DFT results

Compound	Symmetry	System	Theory	Remark	Result	measured
Rh₃Ca₂P₃	Pmmn, no. 59	-	r2SCAN	-	L* 77; colour parameter a* 0.00; b* 6; metric chroma C*_ab 6	-
Tl₂KF₇	Cmmm, no. 65	-	r2SCAN	-	density 5.85 g/cm³	-
C3H3BrN2O3	P21/m	-1% biaxial strain in the (001) plane	HSE06+D3	-	cell length a 6.763 Å; b 6.327 Å; unit-cell edge length c 7.061 Å; density 2.235 g/cm³; avg. NN distance r_NN 1.270 Å; shortest center-to-vertex distance in the N coordination polyhedron 1.221 Å	-
C₁₄H₂₁N₃OS	P1̄, no. 2	-	HSE06	-	computed minimum vertical gap between the valence and conduction bands 4.88 eV; computed band-gap energy (incl. SOC) 4.87 eV	-
NbFe0.5Rh0.5P	Pnma	random alloy	r2SCAN	-	density 8.40 g/cm³; relative excess volume V^E/V_Vegard 0.2 %	-
cobalt(II) metaphosphate (CoP₂O₆)	C2/c, no. 15	-	r2SCAN+U	-	root-mean-square displacement of Co along one axis at 0 K 0.041 Å; root-mean-square displacement of P along one axis at 0 K 0.040 Å; root-mean-square displacement of O along one axis at 0 K 0.058 Å	-
Rb	Im-3m	(211) surface, ending in Rb over Rb	r2SCAN	-	work function 2.14 eV	Rb (Im-3m): work function 2.1 eV (photoelectric, photocathode table)
IrMgAgF₆	P3̄1c, no. 163	-	r2SCAN shifted to the HSE06 gap with spin–orbit coupling	-	refractive index extrapolated to infinite wavelength 1.60; electronic part of the relative permittivity (ε_el) 2.55; 589 nm refractive index 1.62; optical birefringence (λ → ∞) 0.020; refractive-index anisotropy at 589 nm 0.019; Abbe coefficient 42	-
bilayer with SnS on top of ZrNCl	-	-	r2SCAN+rVV10 with HSE06 band edges	unreliable, as it has next to no gap; this method failed a lab check: barrier for holes	valence band offset E_v(ZrNCl) − E_v(SnS) -2.338 eV	-
NiAs-type nickel sulphide	-	-	PBEsol	-	lowest ω_opt(Γ) (< 0 if imaginary) 93.56 1/cm	-
Ru₂Zr₃Sc₂	C2/m, no. 12	-	r2SCAN	-	second-order elastic constant C46 3.5 GPa	-
HfUSe₄	C2/m, no. 12	-	r2SCAN+rVV10	-	magnetization 0.14 T; spin polarization P at the Fermi energy 100 %	-